Crystal, Symmetry, System, Functional, Harmonic heat capacity at 298 K by r2SCAN [J/(mol K)], experiment
LuAgTe2, "P-3m1, no. 164", -, "r2SCAN+rVV10, harmonic, at constant volume", 98.0, -
Tl2PdSnSe4, "I4/mcm, no. 140", element: Tl, "r2SCAN+rVV10, harmonic, at constant volume", 192.8, -
NaLiCl2, "P4/mmm, no. 123", -, "r2SCAN+rVV10, harmonic, at constant volume", 94.0, -
WNiB2, "Pmma, no. 51", -, "r2SCAN, harmonic, at constant volume", 74.4, -
AlRh(BO3)2, "R-3, no. 148", element: Al, "r2SCAN, harmonic, at constant volume", 142, -
Ta2N3, "P-4m2, no. 115", -, "r2SCAN, harmonic, at constant volume", 87.5, -
LiNbO3-type LiTaO3, -, -, "r2SCAN, harmonic, at constant volume", 94.0, "heat capacity = 24 cal/(mol K) (single crystal, 298 K, approximate value)"
Ba3CaTb8Pd4O20, "I4, no. 79", -, "r2SCAN, harmonic, at constant volume", 749, -